Calculated properties

the study of adsorption in HSE06+D4 (starting from r2SCAN's structures) gives the (130) surface of ScPt2Si (Cmcm) an adsorption energy of H by HSE06+D4 of -0.81 eV, an adsorption energy of CO by HSE06+D4 of -1.34 eV and an adsorption energy of H less that of CO by HSE06+D4 of 0.53 eV.
the study of adsorption in HSE06+D4 (starting from r2SCAN's structures) predicts that the (10-14) surface of CaZrN2 (R-3m) (remark: at this coverage) has an adsorption energy of H by HSE06+D4 of -0.03 eV.
the study of adsorption in HSE06+D4 (starting from r2SCAN's structures) gives the (001) surface of Cu2NiTe2 (P21/m) an adsorption energy of H by HSE06+D4 of 0.13 eV, an adsorption energy of CO by HSE06+D4 of -0.61 eV and an adsorption energy of H less that of CO by HSE06+D4 of 0.74 eV.